First-principles data

monoclinic HfZrTi2Ni4Ge4 (Pm, #6) / DFT (PBEsol) / unit-cell volume 185.6 Å³ / number of formula units Z 1
rhombohedral BaBiO3 (R-3) / HSE06 hybrid DFT / unit cell volume (hexagonal axes, Z = 6) 493.3 Å³ / volume per atom 16.44 Å³
tetragonal Ti2Si (I4/mcm, #140) / DFT (PBEsol) / volume of the unit cell (12 atoms) 181.5 Å³ / volume per atom 15.13 Å³
tetragonal Pb2ZrSnO6 (P4/mmm, #123) / DFT (PBE) / unit-cell volume (Z = 1) 143.3 Å³
trigonal Na2SO3 (P-3, #147) / vdW-DF3-opt2 / unit cell volume (Z = 2) 156.6 Å³ / volume per atom 13.05 Å³
monoclinic ScAl (P21/m, #11) / DFT (PBEsol) / volume of the conventional unit cell 78.63 Å³ / number of atoms in the cell 4
hexagonal CsHgSb (P-6m2, #187) / optB86b-vdW / cell volume V (Z = 1) 119.6 Å³ / volume per atom 39.86 Å³
In6GaP4As3 (R3m) / SevenNet-l3i5 (machine-learned potential) / unit cell volume (hexagonal axes) 1132 Å³ / number of formula units Z 3
rhombohedral KNaSr2Cl6 (R3, #146) / r2SCAN meta-GGA / unit cell volume (hexagonal axes) 931.4 Å³ / number of atoms in the cell 30
tetragonal In3Al2B2N7 (I4mm, #107) / DFT (PBEsol) / cell volume (28 atoms) 286.4 Å³
ZrSiC2 (P3m1) / r2SCAN meta-GGA / unit cell volume 96.56 Å³ / number of atoms in the cell 8
orthorhombic Mn2PtNi (Pmmm, #47) / DFT-LDA (remark: doubtful) / unit-cell volume 45.60 Å³ / number of formula units Z 1
hexagonal LiSr2AgP2 (P-6m2, #187) / SOGGA11 / unit cell volume 144.3 Å³ / number of atoms in the cell 6 / volume per atom 24.04 Å³
orthorhombic GeS (Pnma, #62) / optB88-vdW / conventional cell volume 176.7 Å³ / number of formula units Z 4
tetragonal TaSiAs (P4/nmm, #129) / r2SCAN meta-GGA / volume of the conventional unit cell (6 atoms) 96.65 Å³
hexagonal CsScCl3 (P63/mmc, #194) / DFT (PBE) / unit cell volume 303.5 Å³ / number of formula units Z 2 / volume per atom 30.35 Å³
rhombohedral ordered InSe0.5S0.5 (R3m, #160) / r2SCAN+rVV10 / cell volume (hexagonal axes) 334.4 Å³ / number of atoms in the cell 12
orthorhombic MgAlPO (Pnma, #62) / r2SCAN+rVV10 / conventional cell volume (16 atoms) 240.3 Å³
CaAsP2 (P-1) / DFT (PBEsol) / volume of the unit cell (8 atoms) 162.5 Å³ / volume per atom 20.32 Å³
hexagonal TaPtGa (P63/mmc, #194) / r2SCAN+rVV10 / unit cell volume 93.39 Å³ / number of atoms in the cell 6
baddeleyite-type NbNO (P21/c, #14) / ωB97X / volume of the unit cell (12 atoms) 128.4 Å³
orthorhombic CsPbClI2 (Pmmm, #47) / PET-OMAD-S (machine-learned potential) / unit cell volume (Z = 1) 210.3 Å³
Ni3Fe6TeO15 (R3) / r2SCAN+U / unit cell volume (hexagonal axes, Z = 6) 1539 Å³
D0a MoNi3 / DFT (PBEsol) / cell volume V 91.44 Å³ / number of formula units Z 2 / volume per atom 11.43 Å³